DFT results

crystal & symmetry & system & functional & surface energy σ [J/m²] \\
\hline
InGaBi2 & I-42d & (100) surface & r2SCAN+rVV10 & 0.55 \\
ZnCaO2 (001) & Pnma & O termination above Zn & r2SCAN meta-GGA & 1.37 \\